Computed values

| formula | symmetry | theory | remark | magnetic moment per atom [Bohr magnetons per atom] |
|---|---|---|---|---|
| SrLi2GeO4 | I-42m, #121 | HSE06 hybrid DFT | - | 0.0 |
| monazite-type CaSO4 | P21/c | r2SCAN meta-GGA | - | 0.0 |
| MgTaN2 | P63/mmc | r2SCAN meta-GGA | - | 0.0 |
| Ti4(CN2)N4 | Immm | r2SCAN meta-GGA | the magnetic order is undecided | 0.0 |